Computed values

CHGNet 0.3.0 (machine-learned potential) predicts that fluorite-type In2Au has a unit cell volume of 299.6 Å³ and a number of formula units Z of 4.